Sc4SeS2 (Cmcm) | DFT-r2SCAN | formation energy: -1.69 eV atom⁻¹
BaLaCuS3 (Pnma, #62), p-type conduction | r2SCAN + spin-orbit coupling (remark: The undoped crystal's own electrons and holes change the coefficient by 10 μV/K or more up to 10¹⁸ per cm³ at 900 K, and the second set's often at heavier doping and lower temperature too. Those values hang on the gap, and on giving electrons and holes the same relaxation time. r2SCAN usually makes a gap too narrow) | S (300 K, doping 1e+18 cm⁻³): 567 μV/K | S (300 K, doping 1e+19 cm⁻³): 373 μV/K | S (300 K, doping 1e+20 cm⁻³): 205 μV/K | S (300 K, doping 1e+21 cm⁻³): 123 μV/K
HfTiFeIr (110) surface (F-43m, #216), 4.4 Å thick film | MS-PBEl (remark: doubtful) | vacuum work function: 3.99 eV
GeAsS (Pnna, #52), hydrogen interstitial (H_i) | DFT-HSE06 | (1−/1+) level relative to the valence band maximum: 1.88 eV | (1−/1+) level's depth below the conduction band minimum: 0.71 eV